half-Heusler DyNiSb / r2SCAN meta-GGA / conventional cell volume (12 atoms) 253.0 Å³
LaLuCd₂In₂ [P3m1, trigonal] / r2SCAN meta-GGA / conventional cell volume (6 atoms) 156.2 Å³
MnFe₂PdNi₂ [P4/mmm, tetragonal] / r2SCAN meta-GGA / unit cell volume (Z = 1) 74.55 Å³
Pt₃Bi₄Te₂ [P2₁, monoclinic] / r2SCAN+rVV10 / unit cell volume 903.2 Å³ / number of atoms in the cell 36 / volume per atom 25.09 Å³
boron nitride (BN) [P6̄m2, hexagonal] / rVV10 / unit-cell volume 36.15 Å³ / number of formula units Z 2 / volume per atom 9.037 Å³
Cs₂Sn₂O₃ [R3̄m, rhombohedral] / DFT (PBEsol) / cell volume V (hexagonal axes) 536.2 Å³ / number of formula units Z 3
CeNi₂In [Fm3̄m, cubic] / optPBE-vdW / volume of the conventional unit cell 291.9 Å³ / number of formula units Z 4
Fe7Sb10O18Br8 [P-1] / r2SCAN+U+rVV10 / unit cell volume (43 atoms) 809.7 Å³ / volume per atom 18.83 Å³